Calculated properties

Mg₂HfAu₃ [P4/mmm]
functional: r2SCAN meta-GGA
cell volume: 108.8 Å³
number of atoms in the cell: 6

sphalerite zinc telluride
functional: PET-MAD-S 1.6 (machine-learned potential)
cell volume (8 atoms): 228.1 Å³
volume per atom: 28.52 Å³